DFT results

CuSeO3 (space group P2_1/c)
functional: r²SCAN+rVV10
cell volume V: 267.4 Å³
number of atoms in the cell: 20

ZrAgGa2 (space group P4/mmm)
functional: DFT-LDA
unit-cell volume (4 atoms): 66.48 Å³
volume per atom: 16.62 Å³

Ga2BP3 (space group P3m1)
functional: DFT (PBE)
cell volume (Z = 1): 108.5 Å³
volume per atom: 18.08 Å³

rock-salt SiC (space group Fm-3m)
functional: DFT (PBE)
unit cell volume: 66.52 Å³
number of formula units Z: 4

C5H5Br2N (space group Pca2_1)
functional: optB86b-vdW
unit cell volume: 672.2 Å³
number of atoms in the cell: 52

KMg4Bi3 (space group P4/mmm)
functional: PET-OMat-S (machine-learned potential)
unit-cell volume: 264.1 Å³
number of atoms in the cell: 8

MoP (space group P6_3/mmc)
functional: SevenNet-l3i5 (machine-learned potential)
unit cell volume (Z = 2): 57.83 Å³

Ba2SrCa (space group Cmmm)
functional: DFT-LDA
cell volume: 384.1 Å³
number of formula units Z: 2

Fe3NiB4 (space group Pm)
functional: DFT (PBEsol)
volume of the conventional unit cell: 61.65 Å³
number of formula units Z: 1

Fe3NiSi8 (space group Pmmm)
functional: MACE-MPA-0 (machine-learned potential)
conventional cell volume: 159.0 Å³
number of atoms in the cell: 12

CaSn3Se2S2 (space group P4/mmm)
functional: PET-MAD-S 1.6 (machine-learned potential)
volume of the unit cell: 206.9 Å³
number of formula units Z: 1
volume per atom: 25.87 Å³

Pt3Bi5Te (space group P2/m)
functional: r²SCAN+rVV10
unit-cell volume (18 atoms): 473.2 Å³
volume per atom: 26.29 Å³

U2Co3Si (space group P6_3/mmc)
functional: r2SCAN meta-GGA
remark: doubtful
cell volume (12 atoms): 168.6 Å³
volume per atom: 14.05 Å³

Ca2Ge7O16 (space group P-4b2)
functional: r2SCAN meta-GGA
unit cell volume: 601.5 Å³
number of formula units Z: 2

gamma-TiCu
functional: r2SCAN meta-GGA
volume of the unit cell: 56.41 Å³
number of formula units Z: 2

YScTi (space group I4mm)
functional: DFT (PBEsol)
unit cell volume: 139.5 Å³
number of atoms in the cell: 6

Zn4STe3 (space group Cm)
functional: SevenNet-l3i5 (machine-learned potential)
cell volume: 436.0 Å³
number of formula units Z: 2

Rb3SbBrCl5 (space group P1)
functional: r²SCAN+rVV10
unit-cell volume: 344.6 Å³
number of formula units Z: 1
volume per atom: 34.46 Å³

MgCrIrS4 (space group Imma)
functional: r2SCAN meta-GGA
unit cell volume: 523.0 Å³
number of formula units Z: 4
volume per atom: 18.68 Å³

BVO4 (space group Cmmm)
functional: DFT (PBEsol)
conventional cell volume (Z = 2): 98.04 Å³

Ca4Co4BC3 (space group I4mm)
functional: DFT (PBEsol)
unit cell volume: 369.3 Å³
number of formula units Z: 2

MgTe (space group P6_3mc)
functional: PET-OMat-S (machine-learned potential)
unit cell volume (Z = 4): 276.2 Å³

Pb2BeO3 (space group R32)
functional: r²SCAN+rVV10
volume of the conventional unit cell (hexagonal axes, Z = 3): 343.8 Å³

Ba2GeN (space group P2_1/c)
functional: r2SCAN meta-GGA
volume of the unit cell (32 atoms): 979.5 Å³

KCuH3 (space group I4/mmm)
functional: PET-OMat-S (machine-learned potential)
unit-cell volume (20 atoms): 243.9 Å³
volume per atom: 12.19 Å³

LaBi2 (space group Cmce)
functional: DFT (PBEsol)
cell volume V (24 atoms): 762.5 Å³
volume per atom: 31.77 Å³

SnSc4Se7 (space group P-3m1)
functional: DFT-LDA
unit cell volume: 276.7 Å³
number of formula units Z: 1
volume per atom: 23.06 Å³

Cu3PAs (space group P-6m2)
functional: DFT (PBEsol)
conventional cell volume: 84.59 Å³
number of atoms in the cell: 5

CrIr2 (space group P-62m)
functional: DFT (PBEsol)
unit cell volume: 118.4 Å³
number of atoms in the cell: 9

AgTlTe (space group Pnma)
functional: SevenNet-l3i5 (machine-learned potential)
unit-cell volume (12 atoms): 351.7 Å³

chalcopyrite AgGaSe2
functional: DFT-LDA
cell volume: 377.7 Å³
number of atoms in the cell: 16

YInAlN3 (space group P4mm)
functional: DFT (PBEsol)
unit cell volume (12 atoms): 144.8 Å³
volume per atom: 12.07 Å³